{"compound": "CuIn₅Se₄S₄", "space_group": "F4̄3m, no. 216", "method": "r2SCAN+rVV10", "volume of the unit cell (56 atoms) [Å³]": 1322}
{"compound": "CaPd2Al3", "space_group": "Cmcm", "method": "r2SCAN meta-GGA", "unit cell volume [Å³]": 443.5, "number of formula units Z": 4}